First-principles data

Formula, Space group, System, Functional, Remark, Result
beta-Ga2O3, "C2/m, monoclinic", S_O center, PBE0, -, metastable (+2/+1) thermodynamic transition level above the valence band edge 2.45 eV; metastable (+1/0) thermodynamic transition level above the valence band edge 1.43 eV
cubic In2O3, -, Hf_In-C_O, PBE0, the host may rearrange around C_O–Hf_In(+5); C_O–Hf_In(+5) may not be converged, metastable (+5/+4) thermodynamic transition level above the valence band edge 2.36 eV
zircon-type HfSiO4, -, F_O center, r2SCAN, -, metastable (+1/0) thermodynamic transition level above the valence band edge 5.32 eV
4H-SiC, -, O_i-Ti_Si, HSE06, -, metastable (0/−1) thermodynamic transition level above the valence band edge 3.13 eV; metastable (0/−1) thermodynamic transition level below the conduction band edge 0.01 eV; metastable (−1/−2) thermodynamic transition level above the valence band edge 2.00 eV; metastable (−1/−2) thermodynamic transition level below the conduction band edge 1.14 eV